crystal & space group & system & functional & remark & result \\
\hline
monoclinic CaAl$_{4}$Si$_{2}$O$_{10}$(OH)$_{2}$ & Cc & holes & HSE06 with spin–orbit coupling & The holes are so heavy that they may hop rather than move in bands, which the calculation assumes & Seebeck coefficient at 600 K and a carrier concentration of 1e+18 cm⁻³ 813 μV K⁻¹; Seebeck coefficient at 600 K and a carrier concentration of 1e+19 cm⁻³ 615 μV K⁻¹; Seebeck coefficient at 600 K and a carrier concentration of 1e+20 cm⁻³ 416 μV K⁻¹; Seebeck coefficient at 600 K and a carrier concentration of 1e+21 cm⁻³ 215 μV K⁻¹ \\
LiNbO3-type MgTiO3 & R3c & electrons & HSE06 with spin–orbit coupling & - & Seebeck coefficient at 600 K and a carrier concentration of 1e+18 cm⁻³ -841 μV K⁻¹; Seebeck coefficient at 600 K and a carrier concentration of 1e+19 cm⁻³ -642 μV K⁻¹; Seebeck coefficient at 600 K and a carrier concentration of 1e+20 cm⁻³ -444 μV K⁻¹; Seebeck coefficient at 600 K and a carrier concentration of 1e+21 cm⁻³ -248 μV K⁻¹ \\
LuPt2B & P6222 & electrons & r2SCAN with spin–orbit coupling & The undoped crystal's own electrons and holes change the coefficient by 10 μV/K or more up to 10²⁰ per cm³ at 300 K, up to 10²¹ at 600 K and up to 10²¹ at 900 K, and the second set's often at heavier doping and lower temperature too. Those values, of which some even have their sign reversed, hang on the overlap, and on giving electrons and holes the same relaxation time. r2SCAN can close a real gap. HSE06 gives these bands no gap & Seebeck coefficient at 600 K and a carrier concentration of 1e+18 cm⁻³ 5 μV K⁻¹; Seebeck coefficient at 600 K and a carrier concentration of 1e+19 cm⁻³ 4 μV K⁻¹; Seebeck coefficient at 600 K and a carrier concentration of 1e+20 cm⁻³ 0 μV K⁻¹; Seebeck coefficient at 600 K and a carrier concentration of 1e+21 cm⁻³ -50 μV K⁻¹ \\
tetragonal ZnSiN$_{2}$ (zinc silicon nitride) & I$\bar{4}$2d & CB electrons & r2SCAN with spin–orbit coupling & - & Seebeck coefficient at 600 K and a carrier concentration of 1e+18 cm⁻³ -499 μV K⁻¹; Seebeck coefficient at 600 K and a carrier concentration of 1e+19 cm⁻³ -305 μV K⁻¹; Seebeck coefficient at 600 K and a carrier concentration of 1e+20 cm⁻³ -136 μV K⁻¹ \\
trigonal Ca$_{2}$Bi$_{2}$Se$_{5}$ & P$\bar{3}$m1 & CB electrons & HSE06 with spin–orbit coupling & - & Seebeck coefficient at 600 K and a carrier concentration of 1e+18 cm⁻³ -445 μV K⁻¹; Seebeck coefficient at 600 K and a carrier concentration of 1e+19 cm⁻³ -256 μV K⁻¹; Seebeck coefficient at 600 K and a carrier concentration of 1e+20 cm⁻³ -114 μV K⁻¹ \\
cubic RbAlO$_{2}$ (rubidium aluminate) & Fd$\bar{3}$m & holes & HSE06 with spin–orbit coupling & - & Seebeck coefficient at 600 K and a carrier concentration of 1e+18 cm⁻³ 810 μV K⁻¹; Seebeck coefficient at 600 K and a carrier concentration of 1e+19 cm⁻³ 612 μV K⁻¹; Seebeck coefficient at 600 K and a carrier concentration of 1e+20 cm⁻³ 413 μV K⁻¹; Seebeck coefficient at 600 K and a carrier concentration of 1e+21 cm⁻³ 215 μV K⁻¹ \\
orthorhombic RuSi$_{2}$ & Cmce & CB electrons & HSE06 with spin–orbit coupling & - & Seebeck coefficient at 600 K and a carrier concentration of 1e+18 cm⁻³ -637 μV K⁻¹; Seebeck coefficient at 600 K and a carrier concentration of 1e+19 cm⁻³ -441 μV K⁻¹; Seebeck coefficient at 600 K and a carrier concentration of 1e+20 cm⁻³ -261 μV K⁻¹; Seebeck coefficient at 600 K and a carrier concentration of 1e+21 cm⁻³ -139 μV K⁻¹ \\
Ca2AuN & Cmcm & electron transport & r2SCAN with spin–orbit coupling & The undoped crystal's own electrons and holes change the coefficient by 10 μV/K or more up to 10²⁰ per cm³ at 300 K, up to 10²⁰ at 600 K and up to 10²¹ at 900 K, and the second set's often at heavier doping and lower temperature too. Those values, of which some even have their sign reversed, hang on the overlap, and on giving electrons and holes the same relaxation time. r2SCAN can close a real gap. HSE06 gives these bands no gap & Seebeck coefficient at 600 K and a carrier concentration of 1e+18 cm⁻³ 2 μV K⁻¹; Seebeck coefficient at 600 K and a carrier concentration of 1e+20 cm⁻³ -27 μV K⁻¹; Seebeck coefficient at 600 K and a carrier concentration of 1e+21 cm⁻³ -44 μV K⁻¹ \\
tetragonal CsNa$_{3}$Li$_{12}$Ge$_{4}$O$_{16}$ & I4/m & CB electrons & HSE06 with spin–orbit coupling & - & Seebeck coefficient at 600 K and a carrier concentration of 1e+18 cm⁻³ -492 μV K⁻¹; Seebeck coefficient at 600 K and a carrier concentration of 1e+19 cm⁻³ -297 μV K⁻¹; Seebeck coefficient at 600 K and a carrier concentration of 1e+20 cm⁻³ -123 μV K⁻¹ \\
triclinic SrGa$_{2}$(P$_{2}$O$_{7}$)$_{2}$ & P$\bar{1}$ & holes & r2SCAN with spin–orbit coupling & - & Seebeck coefficient at 600 K and a carrier concentration of 1e+18 cm⁻³ 777 μV K⁻¹; Seebeck coefficient at 600 K and a carrier concentration of 1e+19 cm⁻³ 579 μV K⁻¹; Seebeck coefficient at 600 K and a carrier concentration of 1e+20 cm⁻³ 381 μV K⁻¹; Seebeck coefficient at 600 K and a carrier concentration of 1e+21 cm⁻³ 186 μV K⁻¹ \\
Y3AlO6 & Cmc21 & electrons & r2SCAN with spin–orbit coupling & - & Seebeck coefficient at 600 K and a carrier concentration of 1e+18 cm⁻³ -686 μV K⁻¹; Seebeck coefficient at 600 K and a carrier concentration of 1e+19 cm⁻³ -489 μV K⁻¹; Seebeck coefficient at 600 K and a carrier concentration of 1e+20 cm⁻³ -301 μV K⁻¹; Seebeck coefficient at 600 K and a carrier concentration of 1e+21 cm⁻³ -140 μV K⁻¹ \\
rhombohedral LaAl(BO$_{3}$)$_{2}$ & R$\bar{3}$ & holes & HSE06 with spin–orbit coupling & - & Seebeck coefficient at 600 K and a carrier concentration of 1e+18 cm⁻³ 853 μV K⁻¹; Seebeck coefficient at 600 K and a carrier concentration of 1e+19 cm⁻³ 655 μV K⁻¹; Seebeck coefficient at 600 K and a carrier concentration of 1e+20 cm⁻³ 456 μV K⁻¹; Seebeck coefficient at 600 K and a carrier concentration of 1e+21 cm⁻³ 258 μV K⁻¹ \\
tetragonal BaAlGeF & P4/nmm & CB electrons & r2SCAN with spin–orbit coupling & The undoped crystal's own electrons and holes change the coefficient by 10 μV/K or more up to 10²⁰ per cm³ at 300 K, up to 10²⁰ at 600 K and up to 10²⁰ at 900 K, and the second set's often at heavier doping and lower temperature too. Those values, of which some even have their sign reversed, hang on the overlap, and on giving electrons and holes the same relaxation time. r2SCAN can close a real gap. HSE06 gives these bands no gap & Seebeck coefficient at 600 K and a carrier concentration of 1e+18 cm⁻³ 33 μV K⁻¹; Seebeck coefficient at 600 K and a carrier concentration of 1e+19 cm⁻³ 32 μV K⁻¹; Seebeck coefficient at 600 K and a carrier concentration of 1e+20 cm⁻³ 25 μV K⁻¹; Seebeck coefficient at 600 K and a carrier concentration of 1e+21 cm⁻³ -36 μV K⁻¹ \\
monoclinic ZnC$_{4}$O$_{4}$·2H$_{2}$O & C2/c & CB electrons & HSE06 with spin–orbit coupling & The electrons are so heavy that they may hop rather than move in bands, which the calculation assumes & Seebeck coefficient at 600 K and a carrier concentration of 1e+18 cm⁻³ -829 μV K⁻¹; Seebeck coefficient at 600 K and a carrier concentration of 1e+19 cm⁻³ -631 μV K⁻¹; Seebeck coefficient at 600 K and a carrier concentration of 1e+20 cm⁻³ -432 μV K⁻¹; Seebeck coefficient at 600 K and a carrier concentration of 1e+21 cm⁻³ -232 μV K⁻¹ \\
tetragonal HgZnSe$_{2}$ & P$\bar{4}$m2 & holes & r2SCAN with spin–orbit coupling & The undoped crystal's own electrons and holes change the coefficient by 10 μV/K or more up to 10¹⁸ per cm³ at 600 K and up to 10¹⁹ at 900 K, and the second set's often at heavier doping and lower temperature too. Those values, of which some even have their sign reversed, hang on the gap, and on giving electrons and holes the same relaxation time. r2SCAN usually makes a gap too narrow. HSE06 gives these bands a gap of 0.79 eV & Seebeck coefficient at 600 K and a carrier concentration of 1e+18 cm⁻³ 129 μV K⁻¹; Seebeck coefficient at 600 K and a carrier concentration of 1e+19 cm⁻³ 375 μV K⁻¹; Seebeck coefficient at 600 K and a carrier concentration of 1e+20 cm⁻³ 210 μV K⁻¹; Seebeck coefficient at 600 K and a carrier concentration of 1e+21 cm⁻³ 85 μV K⁻¹ \\
orthorhombic ZnBeSe$_{2}$ & Pna2$_{1}$ & holes & HSE06 with spin–orbit coupling & - & Seebeck coefficient at 600 K and a carrier concentration of 1e+18 cm⁻³ 573 μV K⁻¹; Seebeck coefficient at 600 K and a carrier concentration of 1e+19 cm⁻³ 378 μV K⁻¹; Seebeck coefficient at 600 K and a carrier concentration of 1e+20 cm⁻³ 200 μV K⁻¹; Seebeck coefficient at 600 K and a carrier concentration of 1e+21 cm⁻³ 72 μV K⁻¹ \\
rhombohedral CdCl$_{2}$ (cadmium(II) chloride) & R$\bar{3}$m & holes & HSE06 with spin–orbit coupling & - & Seebeck coefficient at 600 K and a carrier concentration of 1e+18 cm⁻³ 860 μV K⁻¹; Seebeck coefficient at 600 K and a carrier concentration of 1e+19 cm⁻³ 662 μV K⁻¹; Seebeck coefficient at 600 K and a carrier concentration of 1e+20 cm⁻³ 463 μV K⁻¹; Seebeck coefficient at 600 K and a carrier concentration of 1e+21 cm⁻³ 266 μV K⁻¹ \\
orthorhombic InGa$_{2}$N$_{3}$ & Cmc2$_{1}$ & holes & HSE06 with spin–orbit coupling & - & Seebeck coefficient at 600 K and a carrier concentration of 1e+18 cm⁻³ 704 μV K⁻¹; Seebeck coefficient at 600 K and a carrier concentration of 1e+19 cm⁻³ 506 μV K⁻¹; Seebeck coefficient at 600 K and a carrier concentration of 1e+20 cm⁻³ 311 μV K⁻¹; Seebeck coefficient at 600 K and a carrier concentration of 1e+21 cm⁻³ 135 μV K⁻¹ \\
orthorhombic Cu$_{2}$ZnSiTe$_{2}$Se$_{2}$ & Fmm2 & holes & r2SCAN with spin–orbit coupling & The undoped crystal's own electrons and holes change the coefficient by 10 μV/K or more up to 10¹⁹ per cm³ at 600 K and up to 10¹⁹ at 900 K, and the second set's often at heavier doping and lower temperature too. Those values, of which some even have their sign reversed, hang on the gap, and on giving electrons and holes the same relaxation time. r2SCAN usually makes a gap too narrow. HSE06 gives these bands a gap of 0.85 eV & Seebeck coefficient at 600 K and a carrier concentration of 1e+18 cm⁻³ 85 μV K⁻¹; Seebeck coefficient at 600 K and a carrier concentration of 1e+19 cm⁻³ 358 μV K⁻¹; Seebeck coefficient at 600 K and a carrier concentration of 1e+20 cm⁻³ 217 μV K⁻¹; Seebeck coefficient at 600 K and a carrier concentration of 1e+21 cm⁻³ 102 μV K⁻¹ \\
monoclinic Ca$_{2}$Ga$_{2}$GeO$_{7}$ & P2$_{1}$ & CB electrons & r2SCAN with spin–orbit coupling & - & Seebeck coefficient at 600 K and a carrier concentration of 1e+18 cm⁻³ -468 μV K⁻¹; Seebeck coefficient at 600 K and a carrier concentration of 1e+19 cm⁻³ -273 μV K⁻¹; Seebeck coefficient at 600 K and a carrier concentration of 1e+20 cm⁻³ -107 μV K⁻¹ \\
orthorhombic TaO$_{2}$ (tantalum(IV) oxide) & Pbca & CB electrons & r2SCAN with spin–orbit coupling & The undoped crystal's own electrons and holes change the coefficient by 10 μV/K or more up to 10²⁰ per cm³ at 300 K, up to 10²⁰ at 600 K and up to 10²⁰ at 900 K, and the second set's often at heavier doping and lower temperature too. Those values hang on the overlap, and on giving electrons and holes the same relaxation time. r2SCAN can close a real gap & Seebeck coefficient at 600 K and a carrier concentration of 1e+18 cm⁻³ -39 μV K⁻¹; Seebeck coefficient at 600 K and a carrier concentration of 1e+19 cm⁻³ -41 μV K⁻¹; Seebeck coefficient at 600 K and a carrier concentration of 1e+20 cm⁻³ -60 μV K⁻¹; Seebeck coefficient at 600 K and a carrier concentration of 1e+21 cm⁻³ -46 μV K⁻¹ \\
BaSbO2Cl & Cmcm & electrons & r2SCAN with spin–orbit coupling & - & Seebeck coefficient at 600 K and a carrier concentration of 1e+18 cm⁻³ -641 μV K⁻¹; Seebeck coefficient at 600 K and a carrier concentration of 1e+19 cm⁻³ -443 μV K⁻¹; Seebeck coefficient at 600 K and a carrier concentration of 1e+20 cm⁻³ -248 μV K⁻¹; Seebeck coefficient at 600 K and a carrier concentration of 1e+21 cm⁻³ -71 μV K⁻¹ \\
tetragonal CdZnSi$_{2}$As$_{4}$ & I$\bar{4}$ & CB electrons & HSE06 with spin–orbit coupling & - & Seebeck coefficient at 600 K and a carrier concentration of 1e+18 cm⁻³ -440 μV K⁻¹; Seebeck coefficient at 600 K and a carrier concentration of 1e+19 cm⁻³ -278 μV K⁻¹; Seebeck coefficient at 600 K and a carrier concentration of 1e+20 cm⁻³ -178 μV K⁻¹; Seebeck coefficient at 600 K and a carrier concentration of 1e+21 cm⁻³ -84 μV K⁻¹ \\
GeSbTe3 & R-3 & holes & r2SCAN with spin–orbit coupling & The undoped crystal's own electrons and holes change the coefficient by 10 μV/K or more up to 10¹⁸ per cm³ at 300 K, up to 10¹⁹ at 600 K and up to 10²⁰ at 900 K, and the second set's often at heavier doping and lower temperature too. Those values, of which some even have their sign reversed, hang on the gap, and on giving electrons and holes the same relaxation time. r2SCAN usually makes a gap too narrow. HSE06 gives these bands a gap of 0.34 eV & Seebeck coefficient at 600 K and a carrier concentration of 1e+18 cm⁻³ -11 μV K⁻¹; Seebeck coefficient at 600 K and a carrier concentration of 1e+19 cm⁻³ 328 μV K⁻¹; Seebeck coefficient at 600 K and a carrier concentration of 1e+20 cm⁻³ 204 μV K⁻¹; Seebeck coefficient at 600 K and a carrier concentration of 1e+21 cm⁻³ 56 μV K⁻¹ \\
monoclinic CuMgInTe$_{3}$ & Cm & holes & r2SCAN with spin–orbit coupling & The undoped crystal's own electrons and holes change the coefficient by 10 μV/K or more up to 10¹⁸ per cm³ at 900 K, and the second set's often at heavier doping and lower temperature too. Those values hang on the gap, and on giving electrons and holes the same relaxation time. r2SCAN usually makes a gap too narrow. HSE06 gives these bands a gap of 1.24 eV & Seebeck coefficient at 600 K and a carrier concentration of 1e+18 cm⁻³ 580 μV K⁻¹; Seebeck coefficient at 600 K and a carrier concentration of 1e+19 cm⁻³ 385 μV K⁻¹; Seebeck coefficient at 600 K and a carrier concentration of 1e+20 cm⁻³ 209 μV K⁻¹; Seebeck coefficient at 600 K and a carrier concentration of 1e+21 cm⁻³ 71 μV K⁻¹ \\
cubic Cs$_{2}$NaSmCl$_{6}$ & Fm$\bar{3}$m & CB electrons & r2SCAN with spin–orbit coupling & - & Seebeck coefficient at 600 K and a carrier concentration of 1e+18 cm⁻³ -731 μV K⁻¹; Seebeck coefficient at 600 K and a carrier concentration of 1e+19 cm⁻³ -533 μV K⁻¹; Seebeck coefficient at 600 K and a carrier concentration of 1e+20 cm⁻³ -337 μV K⁻¹; Seebeck coefficient at 600 K and a carrier concentration of 1e+21 cm⁻³ -156 μV K⁻¹ \\
rhombohedral BaSr$_{2}$(PO$_{4}$)$_{2}$ & R$\bar{3}$m & CB electrons & HSE06 with spin–orbit coupling & - & Seebeck coefficient at 600 K and a carrier concentration of 1e+18 cm⁻³ -567 μV K⁻¹; Seebeck coefficient at 600 K and a carrier concentration of 1e+19 cm⁻³ -375 μV K⁻¹; Seebeck coefficient at 600 K and a carrier concentration of 1e+20 cm⁻³ -219 μV K⁻¹; Seebeck coefficient at 600 K and a carrier concentration of 1e+21 cm⁻³ -98 μV K⁻¹ \\
orthorhombic HgBeS$_{2}$ & Pna2$_{1}$ & CB electrons & r2SCAN with spin–orbit coupling & - & Seebeck coefficient at 600 K and a carrier concentration of 1e+18 cm⁻³ -415 μV K⁻¹; Seebeck coefficient at 600 K and a carrier concentration of 1e+19 cm⁻³ -225 μV K⁻¹; Seebeck coefficient at 600 K and a carrier concentration of 1e+20 cm⁻³ -80 μV K⁻¹ \\
orthorhombic Sr$_{2}$LaTaN$_{4}$ & Pmn2$_{1}$ & holes & HSE06 with spin–orbit coupling & - & Seebeck coefficient at 600 K and a carrier concentration of 1e+18 cm⁻³ 707 μV K⁻¹; Seebeck coefficient at 600 K and a carrier concentration of 1e+19 cm⁻³ 508 μV K⁻¹; Seebeck coefficient at 600 K and a carrier concentration of 1e+20 cm⁻³ 312 μV K⁻¹; Seebeck coefficient at 600 K and a carrier concentration of 1e+21 cm⁻³ 135 μV K⁻¹ \\
SrNb2O6 & P21/c & holes & HSE06 with spin–orbit coupling & The holes are so heavy that they may hop rather than move in bands, which the calculation assumes & Seebeck coefficient at 600 K and a carrier concentration of 1e+18 cm⁻³ 822 μV K⁻¹; Seebeck coefficient at 600 K and a carrier concentration of 1e+19 cm⁻³ 623 μV K⁻¹; Seebeck coefficient at 600 K and a carrier concentration of 1e+20 cm⁻³ 425 μV K⁻¹; Seebeck coefficient at 600 K and a carrier concentration of 1e+21 cm⁻³ 226 μV K⁻¹ \\
trigonal Cs$_{3}$As$_{5}$O$_{9}$ & P31m & holes & HSE06 with spin–orbit coupling & - & Seebeck coefficient at 600 K and a carrier concentration of 1e+18 cm⁻³ 763 μV K⁻¹; Seebeck coefficient at 600 K and a carrier concentration of 1e+19 cm⁻³ 564 μV K⁻¹; Seebeck coefficient at 600 K and a carrier concentration of 1e+20 cm⁻³ 366 μV K⁻¹; Seebeck coefficient at 600 K and a carrier concentration of 1e+21 cm⁻³ 165 μV K⁻¹ \\
orthorhombic Ca$_{3}$Ti$_{2}$O$_{7}$ & Cmc2$_{1}$ & holes & r2SCAN with spin–orbit coupling & The holes are so heavy that they may hop rather than move in bands, which the calculation assumes & Seebeck coefficient at 600 K and a carrier concentration of 1e+18 cm⁻³ 850 μV K⁻¹; Seebeck coefficient at 600 K and a carrier concentration of 1e+19 cm⁻³ 652 μV K⁻¹; Seebeck coefficient at 600 K and a carrier concentration of 1e+20 cm⁻³ 453 μV K⁻¹; Seebeck coefficient at 600 K and a carrier concentration of 1e+21 cm⁻³ 254 μV K⁻¹ \\